| Compound | Symmetry | Functional | Cell volume [Å³] | Number of formula units Z |
|---|---|---|---|---|
| Pb3ZrHf2O9 | Amm2, orthorhombic | PBEsol | 425.9 | 2 |